First-principles data

| Compound | Space group | Functional | Result |
|---|---|---|---|
| BaRu2Ga3 | Cmcm | DFT-r2SCAN | (ρλ)_max (worst transport axis) 26.3 ×10⁻¹⁶ Ω m² |
| YZnGe | P-6m2 | DFT-r2SCAN | (ρλ)_max (worst transport axis) 18.1 ×10⁻¹⁶ Ω m² |
| Ca3Au4Sn | R-3m | DFT-r2SCAN | (ρλ)_max (worst transport axis) 21.3 ×10⁻¹⁶ Ω m² |
| CaRu2Zn2B | P4/mmm | DFT-r2SCAN | (ρλ)_max (worst transport axis) 18.2 ×10⁻¹⁶ Ω m²; charge-current spin polarization Pj -7 % |
| ScCoAl3 | Pnma | DFT-r2SCAN | (ρλ)_max (worst transport axis) 38.5 ×10⁻¹⁶ Ω m² |
| CsSrMn2Cl8 | P-3 | r²SCAN+U+rVV10 | (ρλ)_max (worst transport axis) 197 ×10⁻¹⁶ Ω m²; charge-current spin polarization Pj 100 % |
| NiRhGa2 | P4/mmm | DFT-r2SCAN | (ρλ)_max (worst transport axis) 14.7 ×10⁻¹⁶ Ω m² |
| Mg3InBi | P-1 | r²SCAN+rVV10 | (ρλ)_max (worst transport axis) 21.9 ×10⁻¹⁶ Ω m² |